Simulation summary

compound  symmetry  case  method  remark  result
tin hexathiohypodiphosphate  R-3  -  GW (G0W0@r2SCAN)  -  computed smallest direct band-gap energy E_g,dir 2.66 eV; quasiparticle renormalization factor Z at the VBM 0.76; quasiparticle weight at the conduction band minimum 0.78; computed E_g^SOC 2.37 eV; computed min. direct gap (incl. SOC) 2.63 eV
bixbyite diindium trioxide  Ia-3  complex formed by the F interstitial and a C atom occupying an O lattice site  PBE0  C_O–F_i(+3) can rearrange into a lower defect; C_O–F_i(+3) may not be converged; C_O–F_i(+2) can rearrange into a lower defect  (3+/2+) thermodynamic transition level above the valence band edge 2.63 eV
Ti₃Ni₄Ge₂Si₂  Immm  -  DFT-r2SCAN  -  lattice parameter a 3.730 Å; unit-cell parameter b 6.334 Å; unit cell dimension c 12.29 Å; ρ_calc 6.631 g/cc; mean nearest-neighbor separation 2.395 Å; minimum first-shell distance around Si 2.288 Å
Sr₃Pd₂Ag₄  C2/m  -  DFT-r2SCAN  -  B_0 48 GPa
K2CdCr2O8·2H2O  P-1  -  DFT-r2SCAN  -  enthalpy of formation -1.68 eV/atom
ScMgZn₁₀  Pmmm  -  DFT-r2SCAN  -  CIELAB lightness L* 82; CIELAB a* (+ red, − green) 1; CIE b* -3; CIELAB chroma C* 3
CaVSb₂O₈  Cmmm  -  r2SCAN+U  -  ρ_calc 5.40 g/cc
Pd9NiIn2  P4/mmm  -  DFT-PBEsol  -  V/N 14.9 Å3/atom
HgZnS₂  Cm  -  DFT (LDA)  -  V/N 21.7 Å3/atom
Li2ZrTeO6  R3  at 300 K  DFT-r2SCAN  -  lattice contribution to the thermal conductivity along a within one grain of size 100 nm 4.9 W/m-K; lattice thermal conductivity κ_L of an individual 100 nm crystallite along the b axis 4.9 W/m-K; c-axis κ_ph within one 100 nm crystallite 5.5 W/m-K
C₁₆H₁₂CdN₆S₄  P2₁/c  -  r2SCAN+rVV10  -  Cd 4d PDOS per atom integrated over occupied states 10; occupied Cd 4d band center relative to the valence band maximum -6.96 eV; C 2p PDOS per atom integrated over occupied states 2.5; occupied C 2p band center relative to the valence band maximum -5.19 eV; N 2p PDOS per atom integrated over occupied states 3.5; occupied N 2p band center relative to the valence band maximum -4.18 eV
ZnGePAs  R3m  -  HISS  -  lowest zone-center optical phonon frequency (negative if imaginary) 74.75 cm-1
Sc4CuAg  F-43m  -  DFT-r2SCAN  -  V/N 20.5 Å3/atom
R-3m CuAlO₂(01-12)/I-42d CuAlTe₂(110) interface  -  -  r2SCAN+rVV10  -  ideal work of separation 0.76 J m⁻²; shortest distance across the interface 1.85 Å; interface dipole potential step ΔV -1.07 eV
NbW₄TiC₆  P-6m2  -  DFT-PBEsol  -  lowest zone-center optical phonon frequency (negative if imaginary) 57.16 cm-1
Zr₂Si₃  Fdd2  -  PET-OMAD-S (machine-learned potential)  -  modulus of rigidity (Hill average) 66.97 GPa; aggregate Young's modulus Y (VRH) 171.6 GPa; ν (Hill average) 0.281; polycrystalline longitudinal elastic wave velocity v_l 6.338 km s⁻¹; polycrystalline shear wave velocity 3.499 km s⁻¹; Debye characteristic temperature from elastic data 458.8 K
Ra2Os7O18  P-1  189Os Mössbauer spectrum  DFT-r2SCAN  -  average Mössbauer isomer shift with respect to the iridium-189 source 0.37 mm/s
FrRbSb3  Fmmm  -  r2SCAN+rVV10 shifted to the HSE06 gap  -  direct optical absorption onset E_onset at 10 μm⁻¹ 1.08 eV; ideal solar cell efficiency for a 0.5 μm thick absorber with direct absorption only 6.7 %
Ba₃ZnGa₄  Pmmn  -  DFT-r2SCAN  -  DOS at E_F 0.37 per eV per atom
LaInPo₂  Amm2  -  DFT-HSE06  -  computed largest E_g near the Fermi energy 0.360 eV; computed highest occupied to lowest unoccupied eigenvalue gap 0.360 eV
Nb₃Au  Pm-3n  +3% biaxial strain in the (111) plane  DFT-PBEsol  -  lowest zone-center optical phonon frequency (negative if imaginary) 76.78 cm-1
P4/nmm ZrS(001)/R-3m BaTiF₆(10-10) interface  -  -  r2SCAN+rVV10  -  shortest distance across the interface 2.22 Å; interface dipole potential step ΔV -1.11 eV
NbAgGa2  P4/mmm  -  DFT-r2SCAN  -  unscreened intraband plasma energy 4.96 eV; minimum unscreened plasma energy over polarizations 4.82 eV; position of the lowest plasmon resonance 15.20 eV; solar absorptance α_s (opaque) 49 %; light transmittance τ_v of a 10 nm layer 27 %; hyperbolic bandwidth 0.00 eV
Sc₅MnIr₆  Immm  -  DFT-r2SCAN  -  Sc-3d N(E_F) per eV per Sc atom 0.14; Mn-3d N(E_F) per eV per Mn atom 0.14; Ir-5d N(E_F) per eV per Ir atom 0.17
Cu₂ZnIn₂S₅  Cm  Zn antisite on the In site, site 2a at 0.8 0 0.82, in the growth that favours it most  r2SCAN with HSE06 band edges  -  formation energy (E_F = E_g/2) -0.11 eV
Hf3NiRh2Ga2Al  Amm2  -  DFT-r2SCAN  -  real part of the dielectric function at 633 nm 8.0; Im(ε) at 633 nm 22
NiSi contact on ZnSe(001)  -  -  r2SCAN with HSE06 band edges  this method failed a lab check: a barrier's change between two contacts on one III–V crystal; this method failed a lab check: a barrier's change between two nitrides or other such compounds on Si or Ge  Schottky barrier Φ_n 0.678 eV; Schottky barrier Φ_p 1.61 eV
Sm₂Co(SO₄)₂(TeO₃)₂  P-1  -  r2SCAN+U  -  n-type DOS effective mass 9.1 m_0; effective conduction band density of states (300 K) 6.9e+20 cm^-3; ΔE to next CB (same spin) 0.30 eV; E_CBM(opposite spin) − E_CBM 0.39 eV; m_h* 14 m_0; hole density-of-states effective mass 7.1 m_0
Lu2TiO5  C2/c  -  SevenNet-l3i5 (machine-learned potential)  -  lowest zone-center optical phonon frequency (negative if imaginary) -142.9 cm-1
La₂SnI₈  C2/m  -  r2SCAN+rVV10 shifted to the HSE06 gap  -  refractive index extrapolated to infinite wavelength 2.35; electronic contribution to the dielectric constant 5.52; optical constant n at 589 nm 2.53; optical anisotropy Δn in the long-wavelength limit 0.194; birefringence value (Δn) at λ = 589 nm 0.286; direct optical absorption onset E_onset at 1 μm⁻¹ 2.82 eV
V2GeO6  C2/m  no spin  DFT-r2SCAN  -  energy relative to the ferromagnetically initialized configuration 241.9 meV per V atom
monoclinic Sr₂CaWO₆  -  -  DFT-r2SCAN  -  electronic contribution to the dielectric constant 3.98; lattice contribution to the permittivity ε_latt 15.8; optical refractive index 2.00; birefringence magnitude 0.018; reflectance R (hν < E_g) 0.110; electronic polarizability 16.5 Å³ per formula unit